DFT results

formula & symmetry & system & method & result \\
\hline
Rh3Zn & P6_3/mmc, no. 194 & lattice fixed to that of Cu3Zn & HSE & electronic density of states near the Fermi level (within about 0.2 eV) 0.535 states/eV per atom \\
Fe8Al2Si (1 0 0) surface & C2/m, no. 12 & 5.0 Å slab & HSE & electronic density of states near the Fermi level (within about 0.2 eV) 0.225 states/eV per atom; spin polarization near the Fermi level -2.12 %; maximum site-projected spin moment 3.141 μB \\
CaLaAlSn & Amm2 & - & r²SCAN & electronic density of states near the Fermi level (within about 0.2 eV) 0.507 states/eV per atom; average band velocity magnitude at EF 3.250 10⁵ m/s; Voigt–Reuss–Hill shear modulus 29.84 GPa; Young's modulus (Voigt–Reuss–Hill average) 74.34 GPa; Poisson's ratio νH in the Hill approximation 0.246; vL (polycrystal) 4.460 km/s \\
Sc2RuIr & Fm-3m, no. 225 & - & TASK & electronic density of states near the Fermi level (within about 0.2 eV) 0.397 states/eV per atom; average band velocity magnitude at EF 8.608 10⁵ m/s \\